compound, symmetry, case, functional, remark, static permittivity, measured
MnGeTeO6, "P312, trigonal", -, r²SCAN+U and HSE06, -, 10.8, -
LaB2O4F, "Pbca, orthorhombic", -, r2SCAN, -, 10.0, -
HfZnF6, "R-3, rhombohedral", -, r2SCAN, -, 6.9, -
CsHoCoSe3, Cmcm, -, r²SCAN+rVV10 and PBEsol+U, -, 13.0, -
orthorhombic vanadium pentoxide, "Pmmn, orthorhombic", under biaxial strain of -0.5% in the (001) plane, PBEsol, -, 16.2, unstrained V2O5 (Pmmn): static permittivity 13.84
Ca3SiO5, P-43m, -, r2SCAN, -, 10.3, -
ScV2O6, Cm, -, r²SCAN+U and HSE06, -, 15.5, -
rocksalt magnesium selenide, -, "[001] axis strained by +3.6%, remaining dimensions unchanged", r²SCAN+D3(BJ), -, 21.0, -
Bi2AsS2, C2/m, -, r²SCAN and r²SCAN+rVV10, -, 41.3, -
NaTmS2O8, "P21/m, monoclinic", -, r2SCAN, -, 7.2, -
HgCs2O2, "I4/mmm, tetragonal", -, r²SCAN and r²SCAN+rVV10, -, 7.3, -
barium titanate, "P21/m, monoclinic", -, r2SCAN, -, 13.4, BaTiO3 (P4mm): static permittivity 1200 (298 K)
calcium hydride iodide, "P4/nmm, tetragonal", -, r²SCAN and r²SCAN+rVV10, -, 7.9, -
SrSiP2, "I-42d, tetragonal", -, r2SCAN, -, 15.5, -
Rb2GaScO4, P2/m, on the lattice of K2GaScO4, PBEsol, -, 14.5, -
Mg2Zn2SeTe3, Cm, -, PBEsol, doubtful, 9.7, -